cubic Cd₂Ge (No. 225) by WC => DOS within ~0.2 eV of EF 0.232 states/eV per atom, mean magnitude of the group velocity on the Fermi surface 9.808 10⁵ m/s, C12 54.67 GPa
Zr4InB2S (P-6m2) by r2SCAN => DOS within ~0.2 eV of EF 0.434 states/eV per atom
BaAuCd3 (I4mm) by HSE06 => DOS within ~0.2 eV of EF 0.521 states/eV per atom
monoclinic ZnInAl₃ (No. 8) by HSE06 => DOS within ~0.2 eV of EF 0.355 states/eV per atom, Voigt–Reuss–Hill shear modulus 12.93 GPa, E_VRH 36.05 GPa, Poisson's ratio (Hill) 0.394, vL (polycrystal) 4.092 km/s, transverse wave speed cT in a polycrystalline solid 1.712 km/s
Cu3Au-type CrPt₃ by r2SCAN => DOS within ~0.2 eV of EF 1.185 states/eV per atom, mean magnitude of the group velocity on the Fermi surface 3.496 10⁵ m/s, spin polarization near the Fermi level 51.51 %, maximum local spin moment 3.151 μB; vs observed: ordered moment = 2.22 μB (for Cr, 300 K, ordered alloy)
ZrFe5 (F-43m), at 5 GPa by PBEsol => DOS within ~0.2 eV of EF 0.945 states/eV per atom, spin polarization near the Fermi level -25.63 %, maximum local spin moment 2.817 μB
tetragonal BaAuSn₃ (No. 107), -3% biaxial strain parallel to (001) by HSE06 => DOS within ~0.2 eV of EF 0.208 states/eV per atom
Rh3Cu7 (Cm) by HSE06 => DOS within ~0.2 eV of EF 0.404 states/eV per atom
monoclinic Ba₄TeSI₂ (No. 10) by LDA => DOS within ~0.2 eV of EF 0.508 states/eV per atom
hexagonal SnSi₃ (No. 187) by LDA => DOS within ~0.2 eV of EF 0.125 states/eV per atom
rhombohedral Sr₂PtAl (No. 160), uniaxially strained by -2% along [112̄0] by rev-vdW-DF2 => DOS within ~0.2 eV of EF 0.804 states/eV per atom, mean magnitude of the group velocity on the Fermi surface 4.121 10⁵ m/s
LiCuH (P4/mmm), on the lattice of LiPdH by BEEF-vdW => DOS within ~0.2 eV of EF 0.248 states/eV per atom, mean magnitude of the group velocity on the Fermi surface 8.092 10⁵ m/s, ħω_p (directional average) 6.605 eV, ωp (basal plane) 6.955 eV, c-axis unscreened plasma energy 5.842 eV, direction-averaged ρλ 9.664 10⁻¹⁶ Ω m²